r2SCAN+U run on ZrGeMoO6 (P42nm) finished: average Bader charge of Zr = 2.71 e, average Bader charge of Ge = 2.56 e, average Bader charge of Mo = 2.40 e, average Bader charge of O = -1.28 e